Rh2O3 (#71) / HSE06 under pressure (with r2SCAN's cells and pressures) / HSE06 volume deformation potential of the minimum direct band gap -4.85 eV